Compound	Space group	Case	lab value	Theory	Remark	Result
ScZr2Rh2	Cmcm	-	-	DFT-r2SCAN	-	ρλ product along the least favorable axis 59.3 ×10⁻¹⁶ Ω m²; degree of transport spin polarisation 3 %
TiVS3	R-3	-	-	DFT-r2SCAN	-	3d orbital population per Ti atom (occupied states) 2.6; Ti 3d-band center vs. VBM (occupied states) -3.43 eV; 3d orbital population per V atom (occupied states) 3.8; V 3d-band center vs. VBM (occupied states) -1.81 eV; 3p orbital population per S atom (occupied states) 4.7; S 3p-band center vs. VBM (occupied states) -3.74 eV
V12IrGe3	Pmmm	-	-	DFT-r2SCAN	-	bandgap calculated with spin–orbit coupling (SOC) 0.00 eV
(COS)(CO2)7	P1	nitrogen replacing oxygen (N(O))	-	r²SCAN+rVV10, against HSE06's band edges	-	defect acceptor level above the valence band edge 4.71 eV; deepest defect transition level, from the nearer of the VBM and CBM 1.95 eV; acceptor PL peak energy 1.59 eV; classical carrier capture barrier ΔEb 1.75 eV
LiYPd2P2	P-3m1	-	-	DFT-r2SCAN	-	spectral position of the reflectivity minimum 550 nm; reflectance at the dip 25 %
GeSe	R-3m	+2.4% shear strain between [1-100] and [11-20]	-	rVV10	-	lowest Γ-point phonon frequency excluding acoustic modes (imaginary reported as negative) 51.03 1/cm
GeS2	I-42d	pressurized to 6 GPa	GeS2 (phase not stated) at ambient pressure: band gap 3.4 eV	DFT-HSE06	-	calculated band-gap energy 3.0 eV
a-As–Sb–S (19 at.% As, 50 at.% Sb and 31 at.% S)	-	-	-	r²SCAN+rVV10	a learned potential made the glass; its conductivities tend to be high	Cahill-Pohl minimum thermal conductivity at 300 K 0.33 W/m·K; high-temperature amorphous limit of thermal conductivity (Cahill–Pohl) 0.34 W/m·K; P-wave velocity VP 2.65 km/s; shear sound velocity 1.48 km/s
film of Rh(100) on InP(100)	-	-	-	r²SCAN+rVV10	this method failed a lab check: work of separation	work of interfacial separation 3.68 J/m2
CaYAgSe3	P21/m	-	-	r²SCAN+rVV10	-	4d orbital population per Ag atom (occupied states) 9.8; Ag 4d-band center vs. VBM (occupied states) -4.22 eV; 4d orbital population per Y atom (occupied states) 1.9; 4p orbital population per Se atom (occupied states) 4.9; Se 4p-band center vs. VBM (occupied states) -2.49 eV
Cs3NaTh2S6	C2/m	-	-	r²SCAN+rVV10 shifted to the HSE06 gap	-	static refractive index n(0) 2.12; electronic part of the relative permittivity (εel) 4.49; n at 589 nm 2.21; long-wavelength Δn 0.045; birefringence at 589 nm 0.058; Abbe's number 17
CrCm6Si2S14	P3	-	-	DFT-r2SCAN	-	E_f -1.8 eV atom⁻¹
Sc6Ge2SbSe3	C2/m	-	-	DFT-r2SCAN	-	main component Vzz of the EFG tensor at Ge -0.74 ×10²¹ V/m²; EFG asymmetry (Ge) 0.40; absolute value of the nuclear quadrupole coupling constant of germanium 3.50 MHz; highest nuclear quadrupole resonance frequency of germanium 0.575 MHz; main component Vzz of the EFG tensor at Sb 0.80 ×10²¹ V/m²; EFG asymmetry (Sb) 0.41
FeBPO4(OH)2	P3221	-	-	r²SCAN+U shifted to the HSE06 gap	-	static refractive index n(0) 1.64; electronic part of the relative permittivity (εel) 2.70; n at 589 nm 1.66; long-wavelength Δn 0.017; birefringence at 589 nm 0.019; Abbe's number 68
C13H10N4O4	P-1	-	-	r²SCAN+rVV10	-	energy above hull (E_hull) 418 meV per atom; cohesive energy Ec 5.04 eV atom⁻¹; volumetric mass density 1.58 g cm⁻³
Sr2CaAs2	Ibam	-	-	r²SCAN+rVV10	-	B0 39 GPa
SrGeOS	Pbcm	300 K	-	DFT-r2SCAN	-	median phonon mean free path for heat conduction 41 nm; median vg (heat carriers) 2.2 km/s; median phonon lifetime (heat-carrying modes) 16 ps
C8H5IN2O6	P-1	-	-	HISS+SOC	-	calculated band-gap energy 3.5 eV
AuRhF5	C2/c	-	-	DFT-r2SCAN	-	saturation magnetisation μ_0M_s 0.11 T
BaPtZn	P63/mmc	indium replacing zinc (In(Zn)), 1/12 substitution	-	DFT-r2SCAN	-	average DOS within approximately ±0.4 eV of the Fermi level 0.448 states/eV per atom
Zr3N4	Pnma	S on N's site, site 4c at 0.36 0.25 0.48, in equilibrium with the phases into which the crystal would decompose	-	r²SCAN with HSE06 band edges	further charges may be stable	formation energy (charge +1, Fermi level at VBM) 0.44 eV; formation energy (charge 0, Fermi level at VBM) 2.41 eV
NaH4AsO5	P21/m	silicon replacing arsenic (Si(As)), 1/4 substitution	-	DFT-HSE06	-	calculated maximum gap around the Fermi energy 3.365 eV; calculated energy of the lowest unoccupied state relative to the highest occupied state 2.799 eV; net magnetic moment of the simulation cell (spin only) 1 μ_B; maximum local spin moment 0.696 μ_B
CaLa2O4	Pnma	(101) surface, ending in LaO over Ca	-	DFT-r2SCAN	-	surface relaxation Δz of the outer O atoms (relative to the slab center, outward positive) -1.09 angstrom; surface relaxation Δz of the outer La atoms (relative to the slab center, outward positive) 0.11 angstrom
SrCuSeF	P4/nmm	-1% uniaxial strain along [110]	-	DFT-HSE06	-	avg. transverse strain εT 0.364 %